DFT results

Formula & Space group & Case & Functional & Result \\
\hline
HfTaVN$_3$ & P3m1 & - & MS2 & density of states within about 0.2 eV of the Fermi level 0.565 states/eV per atom \\
Cr & Im-3m & +4.5% shear strain between [001] and [110] & PBEsol & density of states within about 0.2 eV of the Fermi level 0.700 states/eV per atom; mean Fermi velocity 5.312 10⁵ m/s; energy relative to the unstrained cell 7.296 meV/atom; shear stress 4.835 GPa \\